DFT results

- Y2O3 (Ia-3), diffusion of interstitial Ru, bixbyite, q = +1, unpaired electrons: 1: DFT (r2SCAN) (remark: If the spin changes on the way, to 3 unpaired electrons, the barrier in r2SCAN could be as low as 2.10 eV; If the spin changes on the way, to 3 unpaired electrons, the barrier in HSE06 could be as low as 2.14 eV) 3D migration barrier 2.27 eV
- HfSiO4, diffusion of interstitial Mg, zircon-type, q = +2: CCSD(T) embedded in RPA+ (remark: this method missed its lab check) E_m along [0 0 1] 0.34 eV